Simulation summary

DFT-HSE06 predicts that triclinic C6H3O2NCl2 (P-1) has a calculated smallest direct band-gap energy E_g,dir of 3.32 eV and a calculated electronic band gap E_g with SOC included of 3.27 eV.
DFT-HSE06 predicts that orthorhombic In2MgS4 (Pnma) has a calculated smallest direct band-gap energy E_g,dir of 2.74 eV.
DFT-HSE06 predicts that Li3InF6 (P21/c) has a calculated smallest direct band-gap energy E_g,dir of 7.74 eV and a calculated electronic band gap E_g with SOC included of 7.70 eV.
DFT-HSE06 predicts that monoclinic F2H4N2Sn (C2/m) has a calculated smallest direct band-gap energy E_g,dir of 4.81 eV, a calculated electronic band gap E_g with SOC included of 4.73 eV and a calculated smallest same-k valence-to-conduction gap with SOC of 4.81 eV.
DFT-HSE06 predicts that triclinic C16H14N2O10 (P-1) has a calculated smallest direct band-gap energy E_g,dir of 3.33 eV and a calculated electronic band gap E_g with SOC included of 3.31 eV.
DFT-HSE06 predicts that orthorhombic Ba2CoCu2O7Y (Pmmm) has a calculated smallest direct band-gap energy E_g,dir of 1.80 eV.
DFT-HSE06 gives orthorhombic HoMoNa2O8P (Ibca) (remark: 4f levels left out) a calculated smallest direct band-gap energy E_g,dir of 5.75 eV.
DFT-HSE06 gives BaZrP2 (I4/mcm) a calculated smallest direct band-gap energy E_g,dir of 0.87 eV.
DFT-HSE06 predicts that PdTeBrCl (P-1) has a calculated smallest direct band-gap energy E_g,dir of 1.73 eV, a calculated electronic band gap E_g with SOC included of 1.44 eV and a calculated smallest same-k valence-to-conduction gap with SOC of 1.68 eV.
r2SCAN+U predicts that monoclinic K4MnO14V4Zn (C2/m) has a calculated smallest direct band-gap energy E_g,dir of 2.56 eV.
DFT-HSE06 predicts that CaMnTe2 (P-3m1) has a calculated smallest direct band-gap energy E_g,dir of 1.97 eV and a calculated electronic band gap E_g with SOC included of 1.81 eV.
r2SCAN+rVV10 gives C15H18ClNO2 (P-1) a calculated smallest direct band-gap energy E_g,dir of 3.53 eV.
DFT-HSE06 gives tetragonal BeP2SnTe2Zn2 (P-4m2) a calculated smallest direct band-gap energy E_g,dir of 1.61 eV.
DFT-HSE06 gives orthorhombic Mg2O3Zn (Imm2) a calculated smallest direct band-gap energy E_g,dir of 4.13 eV.
DFT-HSE06 gives CaYAuTe3 (P21/m) a calculated smallest direct band-gap energy E_g,dir of 0.88 eV, a calculated electronic band gap E_g with SOC included of 0.65 eV and a calculated smallest same-k valence-to-conduction gap with SOC of 0.78 eV.
DFT-HSE06 predicts that PbMoCl6 (C2/c) has a calculated smallest direct band-gap energy E_g,dir of 1.56 eV.
DFT-HSE06 gives monoclinic BH6N2Na (P21/c) a calculated smallest direct band-gap energy E_g,dir of 5.86 eV and a calculated electronic band gap E_g with SOC included of 5.84 eV.
DFT-HSE06 predicts that orthorhombic Al8As6S3 (Cmc21) has a calculated smallest direct band-gap energy E_g,dir of 2.79 eV and a calculated electronic band gap E_g with SOC included of 2.75 eV.
DFT-HSE06 predicts that monoclinic BCaO6SiY (Cm) has a calculated smallest direct band-gap energy E_g,dir of 6.42 eV.
DFT-HSE06 gives orthorhombic InO4Ta (Cmmm) a calculated smallest direct band-gap energy E_g,dir of 4.14 eV, a calculated electronic band gap E_g with SOC included of 4.15 eV and a calculated smallest same-k valence-to-conduction gap with SOC of 4.15 eV.
DFT-HSE06 predicts that monoclinic EuI6Sr2 (C2/m) has a calculated smallest direct band-gap energy E_g,dir of 3.29 eV and a calculated electronic band gap E_g with SOC included of 3.03 eV.
DFT-HSE06 gives cubic Cd3HgSe4 (P-43m) a calculated smallest direct band-gap energy E_g,dir of 1.06 eV and a calculated electronic band gap E_g with SOC included of 0.93 eV.
mTASK predicts that triclinic O11Pb2Se2V2 (P-1) (r2SCAN-optimized structure) has a calculated smallest direct band-gap energy E_g,dir of 3.12 eV.
DFT-HSE06 gives monoclinic AgF5Fe (C2/m) a calculated smallest direct band-gap energy E_g,dir of 3.10 eV, a density ρ of 4.14 g/cm^3 and a decomposition energy (negative if stable) of 3 meV per atom.